First-principles data

Crystal & Symmetry & Method & Remark & Result \\
\hline
CaAg$_2$Zn & Cmcm, no. 63 & DFT (r2SCAN) & - & energy above hull 43 meV/atom; cohesive energy 2.54 eV/atom; states at Fermi level 0.38 per eV per atom; unenhanced Sommerfeld coefficient 3.56 mJ/(mol K²); density 6.21 g/cm³ \\
Ca$_{13}$Zn$_2$ & P$\bar{1}$, no. 2 & DFT (r2SCAN) & - & energy above hull 36 meV/atom; cohesive energy 2.03 eV/atom; states at Fermi level 0.87 per eV per atom; unenhanced Sommerfeld coefficient 30.6 mJ/(mol K²); density 1.87 g/cm³ \\
Sr$_2$PtZn$_2$ & C2/m, no. 12 & DFT (r2SCAN) & - & energy above hull 11 meV/atom; cohesive energy 3.00 eV/atom; states at Fermi level 0.60 per eV per atom; unenhanced Sommerfeld coefficient 7.05 mJ/(mol K²); density 6.44 g/cm³; formation energy with spin-orbit coupling -0.538 eV/atom \\
TiTa$_2$W$_5$ & Pm, no. 6 & PBEsol+DMFT & - & electronic heat capacity coefficient γ 17.912 mJ/(mol K²) \\
Sr$_2$Sn$_3$Bi$_3$ & P$\bar{6}$2m, no. 189 & r2SCAN+rVV10 & - & energy above hull 107 meV/atom; cohesive energy 3.17 eV/atom; states at Fermi level 0.37 per eV per atom; unenhanced Sommerfeld coefficient 7.04 mJ/(mol K²); density 7.40 g/cm³; formation energy with spin-orbit coupling -0.428 eV/atom \\
LaTaIr$_2$Al & I$\bar{4}$m2, no. 119 & DFT (r2SCAN) & - & energy above hull 13 meV/atom; cohesive energy 6.77 eV/atom; states at Fermi level 1.20 per eV per atom; unenhanced Sommerfeld coefficient 14.15 mJ/(mol K²); density 12.17 g/cm³; formation energy with spin-orbit coupling -0.830 eV/atom \\
Ru2Pt3 & R-3m & PBEsol+DMFT & - & electronic heat capacity coefficient γ 13.395 mJ/(mol K²) \\
Ni$_2$H & P$\bar{3}$m1, no. 164 & DFT (r2SCAN) & - & energy above hull 43 meV/atom; cohesive energy 3.85 eV/atom; states at Fermi level 1.11 per eV per atom; unenhanced Sommerfeld coefficient 7.83 mJ/(mol K²); density 8.53 g/cm³ \\
CaRh$_6$As$_4$ & P$\bar{6}$m2, no. 187 & DFT (r2SCAN) & - & energy above hull 0.0 meV/atom; cohesive energy 4.91 eV/atom; states at Fermi level 0.47 per eV per atom; unenhanced Sommerfeld coefficient 12.2 mJ/(mol K²); density 9.31 g/cm³ \\
a-In$_{0.05}$Ge$_{0.08}$Se$_{0.87}$ & - & r2SCAN+rVV10 & a learned potential made the glass & vibrational entropy at 300 K 5.23 k_B per atom; zero-point energy 25.1 meV/atom \\
Ti$_9$Cd$_3$CN$_2$ & P$\bar{3}$m1, no. 164 & PBEsol+DMFT & - & electronic heat capacity coefficient γ 44.49 mJ/(mol K²) \\
Pt$_2$NiGe & P4/mmm, no. 123 & DFT (r2SCAN) & - & energy above hull 61 meV/atom; cohesive energy 5.24 eV/atom; states at Fermi level 0.25 per eV per atom; unenhanced Sommerfeld coefficient 2.40 mJ/(mol K²); density 15.61 g/cm³; formation energy with spin-orbit coupling -0.250 eV/atom \\